Simulation summary

Cs2 O3 Sn2 [Pnma, no. 62]
functional: r2SCAN+rVV10
ω_max: 648 1/cm
average phonon wavenumber: 216 1/cm
Debye temperature from the mean phonon frequency: 415 K
widest phononic band gap: 87 1/cm
zero-point vibrational energy: 40.2 meV/atom
constant-volume specific heat capacity at 298 K: 0.277 J/g·K